1. CoTa₃ (No. 123): r2SCAN minimum optical phonon frequency ω_min at the Γ point (imaginary modes negative) 101.7 1/cm